Compound; Space group; System; Functional; Remark; Result; observed
Ti4FeCo3; P4/mmm, No. 123; -; r²SCAN+SOC; -; "magnetic anisotropy energy density -0.012 MJ/m³; spin part of the magnetisation 0.30 T"; -
Dy3BiO7; Cmcm, No. 63; -; r²SCAN; -; "hole effective mass along [100] 0.84 m_e; b-axis hole mass m_h,b 3.4 m_e; hole effective mass along [001] 4.6 m_e"; -
MgZnO2; P4/nmm, No. 129; -1.5% strain applied along the [100] axis; rigid-ion Morse (force field); -; "strain energy E_s 1.833 meV/atom; longitudinal stress in uniaxial tension (+) or compression (−) -4.261 GPa"; -
KScHBP2O9; P-1, No. 2; -; r²SCAN; -; "distance to the convex hull 0.0 meV/atom; cohesive energy E_c 5.70 eV per atom; theoretical density 2.79 g/cm^3"; -
SrLuCuSe2S; Cmcm; -; r²SCAN; -; "electron effective mass along a 0.32 m_e; electron effective mass along b 0.66 m_e; electron effective mass along [001] 0.86 m_e"; -
CaYGa2; Fm-3m, No. 225; -; r²SCAN; -; average volume per atom 23.3 Å3/atom; -
BaSrZn; I4mm, No. 107; -; r²SCAN; -; average volume per atom 40.7 Å3/atom; -
Heusler Ru2HfSn; -; -; r²SCAN; -; E_form -0.70 eV per atom; -
Ni2RhZn4; I4/mmm, No. 139; -; r²SCAN; -; "interband contribution to ε_2 at 0.5 eV 47; interband contribution to ε_2 at 0.75 eV 26; interband contribution to ε_2 at 1 eV 32; interband contribution to ε_2 at 1.25 eV 36; interband contribution to ε_2 at 1.5 eV 27; interband contribution to ε_2 at 2 eV 17"; -
WCo2Al; Fm-3m, No. 225; -; HSE06; -; calculated energy gap 0.00 eV; -
GeSe (germanium selenide); R-3m, No. 166; free holes; r²SCAN+SOC; The undoped crystal's own electrons and holes change the coefficient by 10 μV/K or more up to 10¹⁹ per cm³ at 300 K, up to 10²⁰ at 600 K and up to 10²⁰ at 900 K, and the second set's often at heavier doping and lower temperature too. Those values, of which some even have their sign reversed, hang on the gap, and on giving electrons and holes the same relaxation time. r2SCAN usually makes a gap too narrow. HSE06 gives these bands a gap of 0.23 eV; "Seebeck coefficient S at T = 900 K and doping concentration 1e+18 cm⁻³ -75 uV/K; Seebeck coefficient S at T = 900 K and doping concentration 1e+19 cm⁻³ -55 uV/K; Seebeck coefficient S at T = 900 K and doping concentration 1e+20 cm⁻³ 94 uV/K"; -
SrNiGa3; I4mm, No. 107; (100) slab, 8.5 Å thick; r²SCAN+rVV10; -; calculated energy gap 0.00 eV; -
Pb2O3; R-3; -; r²SCAN; -; "G-modulus 19.4 GPa; Young modulus 49.1 GPa; Poisson ratio (ν) 0.26; theoretical density 8.61 g/cm^3; bulk modulus −V(∂P/∂V) 16.1 GPa; universal anisotropy 5.7"; Pb2O3 (P21/c): density = 10.05 g/cm³ (298 K)
Ba2Ag2GeAs; P-6m2, No. 187; neutral Ba vacancy, barium-rich environment; r²SCAN; -; E_form 4.03 eV; -
Ag2O3 (silver(III) oxide); Fdd2, No. 43; N dopant on an O site, Wyck. 16b, frac. coords. 0.02 0.33 0.12; HSE06; -; "(0/1+) donor level above the valence band 0.76 eV; (0/1+) donor level below the conduction band 0.99 eV"; -
Y2Ti2Ge2N; I4/mmm; -; r²SCAN; -; "V_zz(Ge) -0.77 ×10²¹ V/m²; EFG asymmetry (Ge) 0.00; magnitude of the Ge quadrupole coupling constant 3.64 MHz; highest Ge NQR frequency 0.606 MHz; V_zz(N) 2.74 ×10²¹ V/m²; EFG asymmetry (N) 0.00"; -